Calculated properties

orthorhombic FeSe2 (101) with a rhombohedral Ni3S2 (10-11) overlayer / r2SCAN+rVV10 (remark: this method failed a lab check: work of separation) / work of separation (WoS) 1.31 J/m^2
trigonal Se (10-10) with a cubic Cu3Au (100) overlayer / r2SCAN+rVV10 (remark: this method failed a lab check: work of separation) / work of separation (WoS) 1.84 J/m^2
cubic Si (110) with a tetragonal ZnGeAs2 (110) overlayer / r2SCAN+rVV10 / work of separation (WoS) 2.55 J/m^2 / shortest interatomic distance across the interface 2.33 angstrom / interfacial dipole energy -0.237 eV
orthorhombic PdSe2 (001) with an orthorhombic SiSe2 (010) overlayer / r2SCAN+rVV10 / work of separation (WoS) 0.29 J/m^2 / shortest interatomic distance across the interface 3.38 angstrom / interfacial dipole energy -0.22 eV